SrCaWO5 (space group P1) / HSE06 / unit cell volume: 130.4 Å³ / number of formula units Z: 1
Bi2 Cs2 La2 S1 (space group I4/mmm) / PBEsol (remark: doubtful: it relaxed to a cell whose proportions differ from the given one's by over 8%) / unit cell volume: 591.1 Å³ / number of formula units Z: 2 / volume per atom: 42.22 Å³
H1 Lu3 Si5 (space group P-62m) / r2SCAN / unit cell volume (9 atoms): 150.7 Å³ / volume per atom: 16.74 Å³
AgAl (space group P4mm) / PBEsol / unit cell volume (8 atoms): 129.7 Å³ / volume per atom: 16.21 Å³
B2 C13 N2 (space group Pc) / r2SCAN+rVV10 / unit cell volume: 595.7 Å³ / number of atoms in the cell: 68 / volume per atom: 8.760 Å³
BeHgS2 (space group Pmc21) / SCAN+rVV10 / unit cell volume: 152.7 Å³ / number of atoms in the cell: 8 / volume per atom: 19.09 Å³
In31 P32 Ti1 (space group P-43m) / r2SCAN+rVV10 / unit cell volume (Z = 1): 1626 Å³ / volume per atom: 25.40 Å³
Ca2 In2 O5 (space group Ima2) / LDA / unit cell volume: 493.3 Å³ / number of atoms in the cell: 36
In2SnSTe2 (space group P3m1) / SevenNet-0 (machine-learned potential) / unit cell volume (6 atoms): 176.3 Å³ / volume per atom: 29.38 Å³
Al3 O7 Sb1 (space group R3m) / PBEsol+D3(BJ) / unit cell volume (hexagonal axes, Z = 3): 364.9 Å³ / volume per atom: 11.06 Å³
potassium azide (KN₃) (space group R-3m) / r2SCAN+rVV10 / unit cell volume (hexagonal axes): 236.8 Å³ / number of atoms in the cell: 12
A15 trichromium silicide / MACE-MPA-0 (a learned potential that was trained on PBE), at its own relaxed structure and not DFT's / unit cell volume (Z = 2): 91.12 Å³
zincblende magnesium telluride / PET-OMat-S+D3(BJ) (machine-learned potential) / unit cell volume (Z = 4): 264.7 Å³ / volume per atom: 33.09 Å³
ordered Sn₂.₅Ge₀.₅C₂ (space group R3m) / LDA / unit cell volume (hexagonal axes): 512.4 Å³ / number of atoms in the cell: 30
Pb4Sn4Se2Te3S3 (space group C2/m) / r2SCAN / unit cell volume: 936.6 Å³ / number of formula units Z: 2 / volume per atom: 29.27 Å³
Ag1 As1 H4 O4 (space group P2/m) / PBE+D3(BJ) / unit cell volume: 99.63 Å³ / number of formula units Z: 1 / volume per atom: 9.963 Å³
C1 Ge1 Si2 (space group Pmn2₁) / PBEsol / unit cell volume: 117.5 Å³ / number of formula units Z: 2
Ba2CuF6 (space group Cmce) / r2SCAN+rVV10 / unit cell volume (36 atoms): 533.5 Å³
Cr1 Hf7 N4 Zn4 (space group Cm) / PBEsol / unit cell volume (32 atoms): 468.7 Å³
CdI2-type magnesium diiodide / r2SCAN / unit cell volume: 108.9 Å³ / number of atoms in the cell: 3
Ba1 Ce2 Eu1 O6 (space group R3) / r2SCAN / unit cell volume (hexagonal axes, Z = 3): 513.0 Å³ / volume per atom: 17.10 Å³
Hf2 O6 Th1 (space group C2/m) / PBE0 / unit cell volume (18 atoms): 261.4 Å³
Fe5 Sc1 (space group P6/mmm) / PBE / unit cell volume (6 atoms): 79.74 Å³
Nb1 S3 Se3 Ta3 (space group Pm) / HSE06 / unit cell volume: 190.0 Å³ / number of formula units Z: 1 / volume per atom: 19.00 Å³